{"formula": "HfO3Sn", "sg": "R3m, rhombohedral", "xc": "r2SCAN", "volume of the unit cell (hexagonal axes, Z = 3) [Å³]": 215.2}
{"formula": "BaLiNbO6Ti", "sg": "F-43m, cubic", "xc": "PBEsol", "unit cell volume (40 atoms) [Å³]": 491.7}
{"formula": "AlSZr3", "sg": "Cmcm, orthorhombic", "xc": "HSEsol", "unit cell volume (Z = 4) [Å³]": 390.8}
{"formula": "O8Pr7Te2", "sg": "I4mm, tetragonal", "xc": "r2SCAN+D4", "volume of the conventional unit cell (34 atoms) [Å³]": 746.6}